ordered Mg<sub>0.2</sub>Zn<sub>0.8</sub>Se<sub>0.4</sub>Te<sub>0.6</sub> (space group R3m)
functional: r2SCAN
formation energy: -0.7 eV per atom

LiSbS<sub>2</sub> (space group R-3)
functional: HSE06+D3
formation energy: -0.8 eV per atom

TlErS2 (space group P63/mmc)
functional: PET-OMat-S (machine-learned potential)
formation energy: -1.5 eV per atom

ZrV<sub>2</sub>O<sub>5</sub> (space group Pmc2<sub>1</sub>)
functional: r2SCAN+U
formation energy: -2.9 eV per atom

Sr<sub>4</sub>ScTi<sub>3</sub>O<sub>12</sub> (space group Im-3m)
functional: r2SCAN
formation energy: -3.4 eV per atom

Zn<sub>2</sub>O(CN<sub>2</sub>) (space group C2/c)
functional: r2SCAN+rVV10
formation energy: -0.6 eV per atom

PdInSn (space group R3m)
functional: PBEsol
formation energy: -0.2 eV per atom

YScSiO<sub>5</sub> (space group C2/c)
functional: r2SCAN
formation energy: -3.6 eV per atom

PbSrSTe (space group R3m)
functional: PBEsol
formation energy: -1.2 eV per atom

lithium hafnium chloride (space group P-31m)
functional: r2SCAN+D3(BJ)
formation energy: -2.2 eV per atom

Tl<sub>2</sub>IrBr<sub>2</sub>Cl<sub>4</sub> (space group C2/m)
functional: r2SCAN+rVV10
formation energy: -0.9 eV per atom

Ta<sub>4</sub>MoC<sub>4</sub> (space group P3m1)
functional: r2SCAN
formation energy: -0.6 eV per atom